DFT results

According to r2SCAN+SOC, Zr5Ta3C4 (space group Cm) has a volume of the conventional unit cell (Z = 2) of 380.8 Å³ and a volume per atom of 15.87 Å³.
At the r2SCAN+rVV10 level, Zn2Sn2SbP3 (space group C2) shows a volume of the conventional unit cell of 389.0 Å³ and a number of formula units Z of 2.
At the GGA-PBEsol level, europium indium germanide (EuIn2Ge2) (space group P4mm) shows a conventional cell volume (Z = 1) of 140.2 Å³.
According to GGA-PBEsol, tetragonal barium yttrium tantalate has a unit cell volume (20 atoms) of 296.0 Å³.
At the MACE-MPA-0 (machine-learned potential) level, tantalum osmium silver oxide (TaOsAgO6) (space group P312) shows a unit cell volume of 120.4 Å³ and a number of formula units Z of 1.
At the r²SCAN level, HfV5CN5 (space group P3m1) shows a cell volume V (Z = 1) of 111.7 Å³.
At the r2SCANh level, Fe2BP3O12 (space group P63/m) shows a conventional cell volume (Z = 2) of 413.3 Å³.
According to optPBE-vdW, IrNiCu4 (space group P4/mmm) has a unit cell volume of 74.85 Å³ and a number of formula units Z of 1.
According to HSE, BaCu2Si2N (space group I4/mmm) has a volume of the unit cell of 200.9 Å³, a number of formula units Z of 2 and a volume per atom of 16.74 Å³.
According to WC, CdZnO2 (space group Pmc21) has a cell volume of 109.3 Å³, a number of atoms in the cell of 8 and a volume per atom of 13.67 Å³.
According to r²SCAN, intermetallic NpRu2Al (space group Fm-3m) has a cell volume of 261.9 Å³ and a number of atoms in the cell of 16.
According to r²SCAN, hafnium zirconium tungsten silicide (HfZrW2Si2) (space group Fmm2) has a volume of the unit cell of 388.1 Å³, a number of formula units Z of 4 and a volume per atom of 16.17 Å³.
At the r²SCAN level, intermetallic SmGa (space group Cmcm) shows a volume of the conventional unit cell (Z = 4) of 203.1 Å³ and a volume per atom of 25.39 Å³.
According to GGA-PBEsol, PbF2 (lead fluoride) (space group P4/nmm) has a cell volume (6 atoms) of 92.44 Å³.
According to GGA-PBEsol, intermetallic LiNi2Al (space group Fm-3m) has a cell volume V of 177.1 Å³, a number of formula units Z of 4 and a volume per atom of 11.07 Å³.
According to r2SCAN+U, Ni2AlO4 (space group Fd-3m) has a unit cell volume of 536.5 Å³ and a number of atoms in the cell of 56.
At the r2SCAN+rVV10 level, intermetallic MgNi2 (space group Fd-3m) shows a unit cell volume (24 atoms) of 303.8 Å³.
At the HSE level, SrCdO2 (space group I41/amd) shows a cell volume V (16 atoms) of 239.8 Å³.
According to r²SCAN, magnesium cadmium zinc selenide (Mg3CdZn2Se6) (space group P3m1) has a volume of the unit cell of 305.8 Å³ and a number of formula units Z of 1.
At the r²SCAN level, niobium tungsten molybdenum carbide (Nb2WMoC4) (space group P3m1) shows a unit cell volume of 87.58 Å³ and a number of formula units Z of 1.
According to r²SCAN, CaPdBN (space group P4/nmm) has a unit cell volume (Z = 2) of 107.7 Å³.
According to GGA-PBEsol, gallium aluminum antimonide (Ga7AlSb8) (space group P3m1) has a unit-cell volume of 458.3 Å³ and a number of formula units Z of 1.
According to GGA-PBE, Nb2WCN2 (space group P-6m2) has a volume of the conventional unit cell of 65.22 Å³, a number of formula units Z of 1 and a volume per atom of 10.87 Å³.
At the PET-OMat-S (machine-learned potential) level, Tl2RuCl2Br4 (space group C2/m) shows a cell volume V of 553.2 Å³ and a number of formula units Z of 2.